First-principles data

We ran B3LYP-D3(BJ) saddle energies with OrbMol vibrations in transition-state theory on B(CCC(F)(F)F)Cl2 at a process temperature of 100 °C and found that its log₁₀ of the oxide selectivity S_oxide is -4.99.